Computed values

DFT (r2SCAN) predicts that SrFe6Ge6 (space group P6/mmm) has an energy above the convex hull of 102 meV atom⁻¹, a crystal binding energy relative to isolated atoms of 4.16 eV per atom, an electronic density of states at the Fermi level N(EF) of 0.26 per eV per atom, an unrenormalized Sommerfeld coefficient γ0 of 7.9 mJ/(mol K²) and a mass density of 7.44 g/cm3. PBEsol+DMFT predicts that Ni3GeS4 (space group Amm2) has an electronic specific-heat coefficient γ of 27.024 mJ/(mol K²). DFT (r2SCAN) gives Fe-B-Sc amorphous alloy (29 at.% B and 7 at.% Sc, balance Fe) (remark: a learned potential made the glass) a vibrational entropy at room temperature of 2.74 k_B per atom and a zero-point vibrational energy of 54.6 meV atom⁻¹. DFT (r2SCAN) gives Au3AgBa3 (space group Imm2) an energy above the convex hull of 19 meV atom⁻¹, a crystal binding energy relative to isolated atoms of 3.43 eV per atom, an electronic density of states at the Fermi level N(EF) of 0.65 per eV per atom, an unrenormalized Sommerfeld coefficient γ0 of 10.78 mJ/(mol K²), a mass density of 8.21 g/cm3 and a formation energy with SOC of -0.672 eV per atom.